With r2SCAN+SOC, we obtain for YB2C2 (P4/mbm) (remark: The undoped crystal's own electrons and holes change the coefficient by 10 μV/K or more up to 10²¹ per cm³ at 300 K, up to 10²¹ at 600 K and up to 10²¹ at 900 K, and the second set's often at heavier doping and lower temperature too. Those values, of which some even have their sign reversed, hang on the overlap, and on giving electrons and holes the same relaxation time. r2SCAN can close a real gap. HSE06 gives these bands no gap) an intrinsic thermopower at 300 K of -5 μV K⁻¹, an intrinsic thermopower at 600 K of -10 μV K⁻¹ and an intrinsic thermopower at 900 K of -13 μV K⁻¹.
With r2SCAN+SOC, we obtain for Ta2La2CaN6 (I4/mmm) (remark: The undoped crystal's own electrons and holes change the coefficient by 10 μV/K or more up to 10¹⁸ per cm³ at 300 K, up to 10¹⁹ at 600 K and up to 10²⁰ at 900 K, and the second set's often at heavier doping and lower temperature too. Those values, of which some even have their sign reversed, hang on the gap, and on giving electrons and holes the same relaxation time. r2SCAN usually makes a gap too narrow. HSE06 gives these bands a gap of 0.78 eV) an intrinsic thermopower at 300 K of -309 μV K⁻¹, an intrinsic thermopower at 600 K of -189 μV K⁻¹ and an intrinsic thermopower at 900 K of -144 μV K⁻¹.
With r2SCAN+SOC, we obtain for O3-NaRhO2 (R-3m) (remark: The undoped crystal's own electrons and holes change the coefficient by 10 μV/K or more up to 10¹⁸ per cm³ at 900 K, and the second set's often at heavier doping and lower temperature too. Those values hang on the gap, and on giving electrons and holes the same relaxation time. r2SCAN usually makes a gap too narrow. HSE06 gives these bands a gap of 3.22 eV; The holes are so heavy that they may hop rather than move in bands, which the calculation assumes) an intrinsic Seebeck coefficient along the a axis at 900 K of -675 μV K⁻¹ and an intrinsic c-axis thermopower at 900 K of -980 μV K⁻¹.
With HSE06+SOC, we obtain for CuInSnS4 (Imma) an intrinsic Seebeck coefficient along the a axis at 900 K of -352 μV K⁻¹, an intrinsic Seebeck coefficient along the b axis at 900 K of -408 μV K⁻¹ and an intrinsic c-axis thermopower at 900 K of -467 μV K⁻¹.